DFT results

crystal, symmetry, theory, remark, result
ReO3F, "Cmc2_1, #36", r2SCAN+rVV10, -, volume of the unit cell (20 atoms) 283.8 Å³
VSc2PO8, "I-4m2, #119", HSE06 hybrid DFT, -, unit cell volume (24 atoms) 267.4 Å³; volume per atom 11.14 Å³
Ni9InSb2, Cmcm, r2SCAN meta-GGA, -, unit cell volume 602.4 Å³; number of atoms in the cell 48
PbHg, "P-6m2, #187", PET-MAD-S 1.6 (machine-learned potential), -, cell volume V (Z = 1) 56.40 Å³
AlNaP2SeS5, "P1, #1", HSE06+D3, -, unit-cell volume 217.1 Å³; number of atoms in the cell 10; volume per atom 21.71 Å³
TaNb7C8, P2/m, DFT (PBEsol), -, cell volume 176.0 Å³; number of atoms in the cell 16
SnBeNa2As2, "P3m1, #156", r2SCAN meta-GGA, -, cell volume V 138.4 Å³; number of atoms in the cell 6
MoTiS2Se2, "P3m1, #156", PBE+D3(BJ), -, volume of the conventional unit cell (12 atoms) 227.9 Å³; volume per atom 18.99 Å³
TbTlS2, "R-3m, #166", r2SCAN+rVV10, -, unit cell volume (hexagonal axes) 310.8 Å³; number of formula units Z 3
YCl, R-3m, DFT (PBEsol), -, unit-cell volume (hexagonal axes) 344.4 Å³; number of atoms in the cell 12
Zn3LaSi, "I4mm, #107", HSE06 hybrid DFT, -, cell volume V 191.1 Å³; number of atoms in the cell 10
HfSc2P2, "P4/mbm, #127", r2SCAN meta-GGA, -, unit cell volume 178.7 Å³; number of atoms in the cell 10
W4Nb5, "I4/mmm, #139", DFT (PBEsol), -, unit-cell volume 298.4 Å³; number of atoms in the cell 18
RuFe2O6, "P4_2/mnm, #136", r2SCAN+U, -, cell volume 187.4 Å³; number of formula units Z 2
NaHgSbS4, I-4, r2SCAN+SOC, -, volume of the unit cell 410.6 Å³; number of formula units Z 2
BaZnIn, C2/m, r2SCAN meta-GGA, -, conventional cell volume 354.7 Å³; number of atoms in the cell 12
TiW3S7Te, P3m1, r2SCAN+D3(BJ), -, cell volume V (Z = 1) 228.2 Å³
CuPtIr, "P3m1, #156", PET-OMat-S (machine-learned potential), -, unit-cell volume 42.39 Å³; number of formula units Z 1
Ca3NaSiS3, "I-43m, #217", r2SCAN meta-GGA, -, conventional cell volume 1498 Å³; number of formula units Z 8
Mn2AgZn, P4/mmm, DFT (PBE), not the ground state, volume of the unit cell (Z = 1) 60.13 Å³
MnP-type PdSi, Pnma, DFT-LDA, -, volume of the conventional unit cell (Z = 4) 114.2 Å³
Zn5MgTe6, "P-31m, #162", DFT-LDA, -, cell volume (Z = 1) 277.4 Å³
Cd2Mg2HgZnS6, Cm, WC, -, volume of the unit cell 566.3 Å³; number of formula units Z 2
CaGe2, I4/mmm, DFT (PBEsol), -, cell volume V 140.5 Å³; number of formula units Z 2; volume per atom 23.42 Å³
NbScNi2O6, "P2_1, #4", r2SCAN+U, -, volume of the conventional unit cell (80 atoms) 872.8 Å³; volume per atom 10.91 Å³
W2TiN4, "P-3m1, #164", r2SCAN meta-GGA, -, volume of the conventional unit cell (Z = 1) 76.79 Å³
HFeSe2, "Cmcm, #63", DFT (PBEsol), -, volume of the conventional unit cell 255.1 Å³; number of atoms in the cell 16; volume per atom 15.94 Å³
Ti2AgAl3, P63/mmc, r2SCAN meta-GGA, -, unit cell volume 194.0 Å³; number of atoms in the cell 12; volume per atom 16.17 Å³
SnSi3, "P3m1, #156", GFN1-xTB (tight binding), -, unit cell volume 96.50 Å³; number of formula units Z 1
Al5P4Sb, "R3m, #160", GFN1-xTB (tight binding), -, volume of the conventional unit cell (hexagonal axes) 661.1 Å³; number of formula units Z 3
Zn2YSi2, "P-3m1, #164", DFT (PBEsol), -, unit cell volume 94.09 Å³; number of formula units Z 1; volume per atom 18.82 Å³
Ru3LaB2, "P6/mmm, #191", r2SCAN meta-GGA, -, unit-cell volume (6 atoms) 81.42 Å³